DFT results

compound	case	functional	μe from full e–ph matrix elements [cm²/Vs]
hexagonal gallium monotelluride	carriers: electrons	full matrix elements in PBEsol, on HSE06's bands	300
spinel CdSc2Se4	-	full matrix elements in PBEsol, on HSE06's bands	260